DFT results

With r2SCAN, we obtain for Au5Mg (C2/m) an energy above hull of 11 meV/atom, a cohesive energy of 3.41 eV/atom, a states at Fermi level of 0.28 per eV per atom, an unenhanced Sommerfeld coefficient of 4.02 mJ/(mol K²), a density of 16.07 g/cm³ and a formation energy with spin-orbit coupling of -0.272 eV/atom. Calculations on Ni2CoLa4 (C2/m) with r2SCAN yield an energy above hull of 83 meV/atom, a cohesive energy of 4.35 eV/atom, a states at Fermi level of 0.68 per eV per atom, an unenhanced Sommerfeld coefficient of 11.13 mJ/(mol K²) and a density of 6.68 g/cm³. With r2SCAN, we obtain for BiAu6Pd5 (Immm) an energy above hull of 46 meV/atom, a cohesive energy of 3.71 eV/atom, a states at Fermi level of 0.31 per eV per atom, an unenhanced Sommerfeld coefficient of 8.8 mJ/(mol K²), a density of 15.52 g/cm³ and a formation energy with spin-orbit coupling of -0.082 eV/atom. With r2SCAN, we obtain for Ga4Mg7 (P-6m2) an energy above hull of 12 meV/atom, a cohesive energy of 2.27 eV/atom, a states at Fermi level of 0.28 per eV per atom, an unenhanced Sommerfeld coefficient of 7.2 mJ/(mol K²) and a density of 3.39 g/cm³. With r2SCAN, we obtain for Au3Mn (I4/mmm) an energy above hull of 20 meV/atom, a cohesive energy of 3.59 eV/atom, a states at Fermi level of 0.26 per eV per atom, an unenhanced Sommerfeld coefficient of 2.48 mJ/(mol K²), a density of 15.79 g/cm³ and a formation energy with spin-orbit coupling of -0.230 eV/atom. With r2SCAN, we obtain for Pd7Ge2Bi (I4/mmm) an energy above hull of 21 meV/atom, a cohesive energy of 4.27 eV/atom, a states at Fermi level of 0.40 per eV per atom, an unenhanced Sommerfeld coefficient of 9.3 mJ/(mol K²), a density of 10.91 g/cm³ and a formation energy with spin-orbit coupling of -0.370 eV/atom. Calculations on Ga2Co2Cr3 (R3m) with r2SCAN yield an energy above hull of 71 meV/atom, a cohesive energy of 3.69 eV/atom, a states at Fermi level of 0.39 per eV per atom, an unenhanced Sommerfeld coefficient of 6.37 mJ/(mol K²) and a density of 7.87 g/cm³. Calculations on EuMn2GeN (Cmcm) with r2SCAN yield an energy above hull of 0.0 meV/atom, a cohesive energy of 4.21 eV/atom, a states at Fermi level of 0.57 per eV per atom, an unenhanced Sommerfeld coefficient of 6.65 mJ/(mol K²) and a density of 7.26 g/cm³. With r2SCAN, we obtain for PdRu2Y4 (R-3m) an energy above hull of 61 meV/atom, a cohesive energy of 5.20 eV/atom, a states at Fermi level of 0.42 per eV per atom, an unenhanced Sommerfeld coefficient of 7.00 mJ/(mol K²) and a density of 6.99 g/cm³. With r2SCAN, we obtain for PtAgO3 (R-3) an energy above hull of 64 meV/atom, a cohesive energy of 3.81 eV/atom, a states at Fermi level of 0.51 per eV per atom, an unenhanced Sommerfeld coefficient of 5.95 mJ/(mol K²), a density of 9.22 g/cm³ and a formation energy with spin-orbit coupling of -0.422 eV/atom. With r2SCAN+rVV10, we obtain for BaPt2As (I-42d) an energy above hull of 78 meV/atom, a cohesive energy of 5.22 eV/atom, a states at Fermi level of 0.27 per eV per atom, an unenhanced Sommerfeld coefficient of 2.56 mJ/(mol K²), a density of 9.21 g/cm³ and a formation energy with spin-orbit coupling of -0.797 eV/atom. Calculations on PbCuEr (P6_3mc) with r2SCAN (remark: 4f levels left out) yield an energy above hull of 29 meV/atom, a states at Fermi level of 0.12 per eV per atom, an unenhanced Sommerfeld coefficient of 0.84 mJ/(mol K²), a density of 11.13 g/cm³ and a formation energy with spin-orbit coupling of -0.496 eV/atom. Calculations on EuPtAl2Ge (I4mm) with r2SCAN yield an energy above hull of 0.0 meV/atom, a cohesive energy of 4.72 eV/atom, a states at Fermi level of 0.53 per eV per atom, an unenhanced Sommerfeld coefficient of 6.25 mJ/(mol K²), a density of 8.05 g/cm³ and a formation energy with spin-orbit coupling of -0.934 eV/atom. With r2SCAN, we obtain for AuPd5Sc4 (C2/m) an energy above hull of 46 meV/atom, a cohesive energy of 4.87 eV/atom, a states at Fermi level of 0.61 per eV per atom, an unenhanced Sommerfeld coefficient of 14.3 mJ/(mol K²), a density of 8.69 g/cm³ and a formation energy with spin-orbit coupling of -0.868 eV/atom. With r2SCAN, we obtain for PdRh2Hf (P4/mmm) an energy above hull of 41 meV/atom, a cohesive energy of 6.11 eV/atom, a states at Fermi level of 0.84 per eV per atom, an unenhanced Sommerfeld coefficient of 7.92 mJ/(mol K²), a density of 13.37 g/cm³ and a formation energy with spin-orbit coupling of -0.775 eV/atom. Calculations on VRh2Cu (Pmmn) with r2SCAN yield an energy above hull of 0.0 meV/atom, a cohesive energy of 5.20 eV/atom, a states at Fermi level of 0.52 per eV per atom, an unenhanced Sommerfeld coefficient of 4.92 mJ/(mol K²) and a density of 10.28 g/cm³. With r2SCAN, we obtain for Pu2YNaS4 (P2/m) an energy above hull of 46 meV/atom, a cohesive energy of 5.06 eV/atom, a states at Fermi level of 0.33 per eV per atom, an unenhanced Sommerfeld coefficient of 6.24 mJ/(mol K²), a density of 6.76 g/cm³ and a formation energy with spin-orbit coupling of -2.086 eV/atom. With r2SCAN+rVV10, we obtain for Nb2CS2 (R-3m) an energy above hull of 36 meV/atom, a cohesive energy of 6.53 eV/atom, a states at Fermi level of 0.31 per eV per atom, an unenhanced Sommerfeld coefficient of 3.65 mJ/(mol K²) and a density of 5.44 g/cm³. Calculations on GaRhZr (Pnma) with r2SCAN yield an energy above hull of 26 meV/atom, a cohesive energy of 5.53 eV/atom, a states at Fermi level of 0.46 per eV per atom, an unenhanced Sommerfeld coefficient of 3.24 mJ/(mol K²) and a density of 8.60 g/cm³. Calculations on Pd12Ba2Si7 (P-6) with r2SCAN yield an energy above hull of 69 meV/atom, a cohesive energy of 4.75 eV/atom, a states at Fermi level of 0.41 per eV per atom, an unenhanced Sommerfeld coefficient of 20.4 mJ/(mol K²) and a density of 8.30 g/cm³. With r2SCAN, we obtain for Mo3Nb6Ta (P2_1/m) an energy above hull of 21 meV/atom, a cohesive energy of 6.42 eV/atom, a states at Fermi level of 0.92 per eV per atom, an unenhanced Sommerfeld coefficient of 21.8 mJ/(mol K²), a density of 9.91 g/cm³ and a formation energy with spin-orbit coupling of -0.081 eV/atom. Calculations on IrScGe (Pnma) with r2SCAN yield an energy above hull of 0.0 meV/atom, a cohesive energy of 6.05 eV/atom, a states at Fermi level of 0.24 per eV per atom, an unenhanced Sommerfeld coefficient of 1.74 mJ/(mol K²), a density of 10.3 g/cm³ and a formation energy with spin-orbit coupling of -1.027 eV/atom. Calculations on In2Pd3S2 (R-3m) with r2SCAN yield an energy above hull of 66 meV/atom, a cohesive energy of 3.83 eV/atom, a states at Fermi level of 0.37 per eV per atom, an unenhanced Sommerfeld coefficient of 6.16 mJ/(mol K²) and a density of 7.67 g/cm³. Calculations on In2Rh2Ba (P4/nmm) with r2SCAN yield an energy above hull of 28 meV/atom, a cohesive energy of 4.04 eV/atom, a states at Fermi level of 0.45 per eV per atom, an unenhanced Sommerfeld coefficient of 5.30 mJ/(mol K²) and a density of 8.05 g/cm³. Calculations on Ta4CrTe4 (Pbam) with r2SCAN+rVV10 yield an energy above hull of 0.0 meV/atom, a cohesive energy of 5.60 eV/atom, a states at Fermi level of 0.19 per eV per atom, an unenhanced Sommerfeld coefficient of 4.14 mJ/(mol K²), a density of 9.01 g/cm³ and a formation energy with spin-orbit coupling of -0.367 eV/atom. Calculations on Au6SnBi (Pmm2) with r2SCAN yield an energy above hull of 61 meV/atom, a cohesive energy of 3.24 eV/atom, a states at Fermi level of 0.32 per eV per atom, an unenhanced Sommerfeld coefficient of 6.00 mJ/(mol K²), a density of 15.32 g/cm³ and a formation energy with spin-orbit coupling of 0.057 eV/atom. Calculations on AlCaAs (Pnma) with r2SCAN yield an energy above hull of 84 meV/atom, a cohesive energy of 3.75 eV/atom, a states at Fermi level of 0.08 per eV per atom, an unenhanced Sommerfeld coefficient of 0.57 mJ/(mol K²) and a density of 3.31 g/cm³. With r2SCAN+rVV10, we obtain for zinc-blende HgSe an energy above hull of 24 meV/atom, a cohesive energy of 1.95 eV/atom, a states at Fermi level of 0.007 per eV per atom, an unenhanced Sommerfeld coefficient of 0.036 mJ/(mol K²), a density of 8.00 g/cm³ and a formation energy with spin-orbit coupling of -0.242 eV/atom. In experiments on HgSe (F-43m), the cohesive energy is 1.82 eV per atom (298 K), the density is 8.239 g/cm³ (tiemannite, X-ray) and the formation enthalpy is -43.3 kJ/mol. Calculations on LaYMgGa (F-43m) with r2SCAN yield an energy above hull of 78 meV/atom, a cohesive energy of 3.52 eV/atom, a states at Fermi level of 0.66 per eV per atom, an unenhanced Sommerfeld coefficient of 6.20 mJ/(mol K²) and a density of 5.03 g/cm³. Calculations on Zr3SiC2 (P6_3/mmc) with r2SCAN yield an energy above hull of 76 meV/atom, a cohesive energy of 7.08 eV/atom, a states at Fermi level of 0.28 per eV per atom, an unenhanced Sommerfeld coefficient of 4.02 mJ/(mol K²) and a density of 5.93 g/cm³. Calculations on RhCeSiH (P4/nmm) with r2SCAN yield an energy above hull of 0.0 meV/atom, a cohesive energy of 5.07 eV/atom, a states at Fermi level of 0.68 per eV per atom, an unenhanced Sommerfeld coefficient of 6.40 mJ/(mol K²) and a density of 7.05 g/cm³. With r2SCAN, we obtain for YSrB12 (P4/mmm) an energy above hull of 0.0 meV/atom, a cohesive energy of 6.23 eV/atom, a states at Fermi level of 0.07 per eV per atom, an unenhanced Sommerfeld coefficient of 2.2 mJ/(mol K²) and a density of 3.60 g/cm³.